{"compound": "HfZrMoPt", "space_group": "F-43m", "method": "DFT (r2SCAN)", "conventional cell volume (Z = 4) [Å³]": 288.6}
{"compound": "Ca2CdSnS4", "space_group": "P4/mmm", "method": "DFT (PBE)", "conventional cell volume [Å³]": 185.3, "number of atoms in the cell": 8, "volume per atom [Å³]": 23.16}
{"compound": "Rb3YF6", "space_group": "Fm-3m", "method": "DFT (r2SCAN)", "conventional cell volume (40 atoms) [Å³]": 875.2}
{"compound": "tetragonal HfMgN2", "space_group": "I4_1/amd, tetragonal", "method": "DFT (PBEsol)", "conventional cell volume (Z = 4) [Å³]": 177.2}
{"compound": "monoclinic GaRbO2", "space_group": "C2/c, monoclinic", "method": "DFT (r2SCAN)", "conventional cell volume [Å³]": 308.6, "number of formula units Z": 4}
{"compound": "monoclinic Pd4Y3LaO10", "space_group": "Pm, monoclinic", "method": "DFT (r2SCAN)", "conventional cell volume (18 atoms) [Å³]": 231.5, "volume per atom [Å³]": 12.86}
{"compound": "orthorhombic Al3Si5N9O", "space_group": "Pbcm, orthorhombic", "method": "DFT (r2SCAN)", "conventional cell volume (72 atoms) [Å³]": 737.5}
{"compound": "monoclinic SnCs2Cl4Br2", "space_group": "C2/m, monoclinic", "method": "PET-OMAD-S (machine-learned potential)", "conventional cell volume [Å³]": 590.5, "number of formula units Z": 2}